{"formula": "monoclinic BaNiCrF7", "sg": "C2", "xc": "PBE+U", "cell volume V [Å³]": 542.8, "number of atoms in the cell": 40}